Simulation summary

With r²SCAN + spin-orbit coupling, we obtain for electron carriers in epsilon-bismuth sesquioxide a Seebeck coefficient at 600 K (doping 1e+18 per cm³) of -562 μV/K, a Seebeck coefficient at 600 K (doping 1e+19 per cm³) of -365 μV/K, a Seebeck coefficient at 600 K (doping 1e+20 per cm³) of -185 μV/K and a Seebeck coefficient at 600 K (doping 1e+21 per cm³) of -67 μV/K.
With hybrid DFT (HSE06), we obtain for a (001) slab of Zn5TeSe4 (I-4m2) (terminated by a half layer of Zn over Se, Zn and Te, from the bulk band edges) a surface electron affinity of 3.60 eV.
With GW (G0W0 from r²SCAN), we obtain for AgMg2GaSe4 (I-42m) a calculated least direct gap of 2.99 eV, a quasiparticle weight at valence top of 0.77, a quasiparticle weight at conduction bottom of 0.81, a calculated band gap with spin-orbit coupling of 2.93 eV and a calculated least direct gap with spin-orbit coupling of 2.93 eV.
Calculations on Co3Ni4 (I4/mmm) (external pressure of 4 GPa) with PBEsol+DMFT yield a largest lasting moment of a d shell in the paramagnet of 0.991 μB, a largest instantaneous moment of a d shell of 1.641 μB and a mass enhancement of the quasiparticles of 2.242.
With r²SCAN+U, we obtain for Cu2Fe3Sn(PO4)6 (P1) a mean Bader charge (Cu) of 1.38 e, a mean Bader charge (Fe) of 2.06 e, a mean Bader charge (Sn) of 2.75 e, a mean Bader charge (P) of 3.90 e and a mean Bader charge (O) of -1.46 e.
Calculations on Ba3MnTi2O9 (P-3m1) with r²SCAN+U yield a bulk modulus of 177 GPa.
With r²SCAN+DMFT at 600 K with a fixed double counting, paramagnetic, we obtain for YFe2B2 (I4/mmm) (double counting: fixed, bands: r2scan, kelvin: 600) a paramagnet's gap by DMFT of 0.0 eV, a paramagnet's largest lasting local moment along one axis by DMFT of 0.64 μB and a largest instantaneous local moment along one axis by DMFT of 1.83 μB.
With DFT (r2SCAN), we obtain for a sheet of Sc2Sb2STe5 (remark: doubtful: it includes the strain energy of another functional's geometry) an energy of formation of -0.85 eV per atom.
With DFT (r2SCAN), we obtain for Sc2ZrAg (Imm2) a colour CIELAB (L*) of 79, a colour CIELAB (a*) of 0.00, a colour CIELAB (b*) of 0.00 and a colour CIELAB (C*) of 0.00.
Calculations on HfTiS4 (P2/m) with r²SCAN+rVV10 yield a bulk over shear modulus of 1.40, a longitudinal sound speed of 4.08 km/s, a transverse sound speed of 2.47 km/s, a mean sound speed of 2.73 km/s, a Debye temperature of 296 K and a minimum lattice thermal conductivity of 0.66 W/(m K).
With r²SCAN+rVV10 with HSE06 band edges, we obtain for Zr3Ge(100) on hexagonal CuAlO2(10-10) (remark: this method failed a lab check: a barrier's change between two metals on one substrate) an electron barrier of 1.22 eV and a hole barrier of 2.29 eV.
Calculations on Mg3HgS4 (P-43m) (ε_[001] = -2.25%, uniaxial) with hybrid DFT (HSE06) yield a calculated band gap of 2.83 eV.